[r2SCAN+rVV10] Si0.63N0.37 glass (mass density 2.482 g cm⁻³) (remark: a learned potential made the glass): minimum thermal conductivity at 300 K (Cahill-Pohl model) = 1.3 W/mK, Cahill-Pohl minimum thermal conductivity at high temperature = 1.7 W/mK, longitudinal acoustic (LA) sound velocity v_LA = 8.49 km/s, shear wave speed = 5.09 km/s